distorted trirutile CrTa2O6, gap: HSE06, wavelength: 193, thickness: 500 / r2SCAN+U with independent particles and HSE06's gap / polarization anisotropy of the absorption onset: 0.08 eV / α(193 nm): 69.19 per μm / theoretical maximum solar cell efficiency for a film 500 nm thick: 25.8 % / IPA optical dielectric constant: 6.76
RhPO4 (space group No. 62) / DFT-r2SCAN / computed direct gap Eg^dir: 1.47 eV